Calculated properties

According to DFT (r2SCAN), orthorhombic Fe-Pd-Au compound FePd<sub>6</sub>Au<sub>5</sub> (Cmmm) has a formation energy of -0.1 eV/atom. According to DFT (LDA), K2TaRuO6 (Fm-3m) (remark: not the ground state; doubtful: it includes the strain energy of another functional's geometry) has a formation energy of -2.4 eV/atom. At the DFT (r2SCAN) level, hexagonal Hf<sub>15</sub>MoC<sub>16</sub> (hafnium molybdenum carbide) (P6<sub>3</sub>/mmc) shows a formation energy of -1.0 eV/atom. According to r2SCAN+rVV10, orthorhombic Sr<sub>4</sub>GaSi<sub>3</sub> (strontium gallium silicide) (Pmm2) has a formation energy of -0.6 eV/atom. According to AM05, cubic W-Cr compound W<sub>3</sub>Cr (Fm-3m) has a formation energy of 0.1 eV/atom. According to DFT (r2SCAN), monoclinic Y-Pt-Ga compound Y<sub>3</sub>Pt<sub>7</sub>Ga<sub>4</sub> (C2/m) has a formation energy of -1.1 eV/atom. According to r2SCANh, trigonal Ti<sub>2</sub>SnO<sub>6</sub> (titanium tin oxide) (P-31m) has a formation energy of -2.8 eV/atom. According to HSE06+D3, rhombohedral S<sub>23</sub>Sn<sub>12</sub>Te (R3) has a formation energy of -0.5 eV/atom.